Computed values

r²SCAN+rVV10 gives (ClO2)GeF5 [C2221] a band gap pressure coefficient of 87.9 meV/GPa, a computed volumetric deformation potential of the energy gap of -2.80 eV, a computed rate of change of the minimum vertical gap with the natural logarithm of volume of -2.56 eV and a bulk modulus under hydrostatic loading of 31.8 GPa. r²SCAN+rVV10 predicts that Y6NiBr10 [P-1] has a band gap pressure coefficient of -91.1 meV/GPa, a computed volumetric deformation potential of the energy gap of 2.07 eV, a computed rate of change of the minimum vertical gap with the natural logarithm of volume of 2.14 eV and a bulk modulus under hydrostatic loading of 22.8 GPa. DFT-r2SCAN gives MoLa₆O₁₂ [#148] a band gap pressure coefficient of -12.0 meV/GPa, a computed volumetric deformation potential of the energy gap of 1.57 eV, a computed rate of change of the minimum vertical gap with the natural logarithm of volume of 1.13 eV and a bulk modulus under hydrostatic loading of 131 GPa.